Computed values

NbPd3 (001) (I4/mmm) on top of GeO2 (100) (P4_2/mnm), lattice match 2 by r2SCAN+rVV10 (remark: this method failed a lab check: work of separation) -> work of separation (WoS) 2.82 J/m2
Sr2Ca2As2O (space group I4/mmm), 600 K by r2SCAN+rVV10 -> median free path ℓ of the phonons that carry heat 13 nm, median group speed of heat-conducting phonon modes 2.9 km/s, median phonon scattering time for heat-carrying modes 4.5 ps
V5Si (010) surface (space group Cmmm), terminated by VSi over V and, on the other side, terminated by V over V and V by r2SCAN -> mean specific surface energy 2.26 J/m2, average isotropic surface stress (positive = tensile) 2.1 N/m
V7Zn (space group I4/mmm) by PBEsol+DMFT -> long-time d-shell moment in the paramagnet (maximum over sites) 0.378 Bohr magnetons, max. instantaneous d moment 1.960 Bohr magnetons, QP mass enhancement 1.374
CeYAl2O6 (space group R32) by r2SCAN+U -> theoretical minimum direct band gap 1.91 eV
RbCaCoBr5 (space group C2/c) by r2SCAN+U+rVV10 -> energy above the convex hull 45 meV per atom, ρ_calc 3.57 g/cm³
SnPbHgO2Cl2 (space group Cm) by LDA (remark: doubtful: it includes the strain energy of another functional's geometry) -> E_f -1.17 eV per atom
DyPtAl (space group Pnma) by r2SCAN (remark: 4f levels left out) -> theoretical band gap 0.00 eV